* Ba2PtTe [R-3m]: r2SCAN+rVV10 static dielectric constant 15.1
* Ca₃AsN [No. 74]: r2SCAN+rVV10 static dielectric constant 24.9
* anatase (TiO₂), ε_biax = +2% in the (001) plane: PBEsol (remark: doubtful) static dielectric constant 84.7; vs lab value: unstrained TiO2 (anatase, I41/amd): static permittivity = 31
* NbLi₃S₄ [No. 215]: r2SCAN static dielectric constant 3.9